{"formula": "C9H6EuN3O7", "sg": "P-1, no. 2", "xc": "r²SCAN+rVV10", "nearest-neighbour bond length d(O–H) [Å]": 0.98, "nearest-neighbour bond length d(N–H) [Å]": 1.03, "nearest-neighbour bond length d(C–H) [Å]": 1.08, "nearest-neighbour bond length d(C–O) [Å]": 1.25, "nearest-neighbour bond length d(C–N) [Å]": 1.31, "shortest C–C bond length [Å]": 1.38}
{"formula": "Fr4CdNi3F12", "sg": "R-3m, no. 166", "xc": "r²SCAN+U", "nearest-neighbour bond length d(Ni–F) [Å]": 2.01, "nearest-neighbour bond length d(Cd–F) [Å]": 2.28, "nearest-neighbour bond length d(Fr–F) [Å]": 3.10}
{"formula": "Cu2PuO2(PO4)2", "sg": "C2/m", "xc": "DFT-r2SCAN", "nearest-neighbour bond length d(P–O) [Å]": 1.51, "nearest-neighbour bond length d(Pu–O) [Å]": 1.76, "nearest-neighbour bond length d(Cu–O) [Å]": 1.95}
{"formula": "Sc3Pd4Ga", "sg": "P4/mmm, no. 123", "xc": "DFT-r2SCAN", "nearest-neighbour bond length d(Pd–Ga) [Å]": 2.78, "nearest-neighbour bond length d(Sc–Pd) [Å]": 2.78}
{"formula": "Zr2SiAsSe2", "sg": "P-4m2, no. 115", "xc": "r²SCAN+rVV10", "nearest-neighbour bond length d(Si–As) [Å]": 2.62, "nearest-neighbour bond length d(Zr–Si) [Å]": 2.80, "nearest-neighbour bond length d(Zr–Se) [Å]": 2.81}
{"formula": "TiCrB4", "sg": "P6/mmm, no. 191", "xc": "DFT-r2SCAN", "shortest B–B bond length [Å]": 1.74, "nearest-neighbour bond length d(Cr–B) [Å]": 2.30, "nearest-neighbour bond length d(Ti–B) [Å]": 2.37}
{"formula": "AcCuUS5", "sg": "C2/c, no. 15", "xc": "r²SCAN+rVV10", "nearest-neighbour bond length d(Cu–S) [Å]": 2.27, "nearest-neighbour bond length d(U–S) [Å]": 2.51, "nearest-neighbour bond length d(Ac–S) [Å]": 2.97}
{"formula": "CsInSnI4", "sg": "I4mm, no. 107", "xc": "r²SCAN+rVV10", "nearest-neighbour bond length d(Sn–I) [Å]": 2.97, "nearest-neighbour bond length d(In–I) [Å]": 3.13, "nearest-neighbour bond length d(Cs–I) [Å]": 3.64}
{"formula": "magnetoplumbite-type CaAl12O19", "xc": "DFT-r2SCAN", "nearest-neighbour bond length d(Al–O) [Å]": 1.75, "nearest-neighbour bond length d(Ca–O) [Å]": 2.70}
{"formula": "Zn3P2S8", "sg": "P-3m1, no. 164", "xc": "DFT-r2SCAN", "nearest-neighbour bond length d(P–S) [Å]": 2.04, "nearest-neighbour bond length d(Zn–S) [Å]": 2.50}
{"formula": "PaIr3", "sg": "Pm-3m, no. 221", "xc": "DFT-r2SCAN", "nearest-neighbour bond length d(Pa–Ir) [Å]": 2.87}
{"formula": "KZnB3O6", "sg": "P-1, no. 2", "xc": "DFT-r2SCAN", "nearest-neighbour bond length d(B–O) [Å]": 1.33, "nearest-neighbour bond length d(Zn–O) [Å]": 1.89, "nearest-neighbour bond length d(K–O) [Å]": 2.65}
{"formula": "CsNaB2Br8", "sg": "P-3, no. 147", "xc": "r²SCAN+rVV10", "nearest-neighbour bond length d(B–Br) [Å]": 2.02, "nearest-neighbour bond length d(Na–Br) [Å]": 2.98, "nearest-neighbour bond length d(Cs–Br) [Å]": 3.75}
{"formula": "La2Cu2O5", "sg": "P42/m", "xc": "r²SCAN+U", "nearest-neighbour bond length d(Cu–O) [Å]": 1.97, "nearest-neighbour bond length d(La–O) [Å]": 2.37}
{"formula": "HgCd2O2Cl2", "sg": "C2/m", "xc": "DFT-r2SCAN", "nearest-neighbour bond length d(Hg–O) [Å]": 2.01, "nearest-neighbour bond length d(Cd–O) [Å]": 2.26, "nearest-neighbour bond length d(Cd–Cl) [Å]": 2.67}
{"formula": "C16H12I2N4O2", "sg": "P-1, no. 2", "xc": "r²SCAN+rVV10", "nearest-neighbour bond length d(C–I) [Å]": 2.10}
{"formula": "Nb2PtGa3", "sg": "P63/mmc, no. 194", "xc": "DFT-r2SCAN", "shortest Ga–Ga bond length [Å]": 2.48, "nearest-neighbour bond length d(Pt–Ga) [Å]": 2.54, "shortest Nb–Nb bond length [Å]": 2.82}
{"formula": "BaCaAg2In2", "sg": "P-3m1, no. 164", "xc": "DFT-r2SCAN", "nearest-neighbour bond length d(Ag–In) [Å]": 2.85, "nearest-neighbour bond length d(Ca–Ag) [Å]": 3.23, "nearest-neighbour bond length d(Ba–In) [Å]": 3.76}
{"formula": "Sc2Pd9Au", "sg": "P4/mmm, no. 123", "xc": "DFT-r2SCAN", "nearest-neighbour bond length d(Sc–Pd) [Å]": 2.78, "nearest-neighbour bond length d(Pd–Au) [Å]": 2.80, "shortest Pd–Pd bond length [Å]": 2.80}
{"formula": "SrCo(PO4)2", "sg": "P-1, no. 2", "xc": "r²SCAN+U", "nearest-neighbour bond length d(P–O) [Å]": 1.50, "nearest-neighbour bond length d(Co–O) [Å]": 1.82, "nearest-neighbour bond length d(Sr–O) [Å]": 2.45}
{"formula": "ScTiIr2", "sg": "P4/mmm, no. 123", "xc": "DFT-r2SCAN", "nearest-neighbour bond length d(Sc–Ir) [Å]": 2.74, "nearest-neighbour bond length d(Ti–Ir) [Å]": 2.74}
{"formula": "La5AlSi2O13", "sg": "Pm", "xc": "DFT-r2SCAN", "nearest-neighbour bond length d(Si–O) [Å]": 1.62, "nearest-neighbour bond length d(Al–O) [Å]": 1.74, "nearest-neighbour bond length d(La–O) [Å]": 2.31}
{"formula": "Ti3Ni2Au3", "sg": "P-62m, no. 189", "xc": "DFT-r2SCAN", "nearest-neighbour bond length d(Ti–Ni) [Å]": 2.55, "nearest-neighbour bond length d(Ni–Au) [Å]": 2.61}
{"formula": "YTiIr2", "sg": "Fm-3m, no. 225", "xc": "DFT-r2SCAN", "nearest-neighbour bond length d(Ti–Ir) [Å]": 2.83, "nearest-neighbour bond length d(Y–Ir) [Å]": 2.83}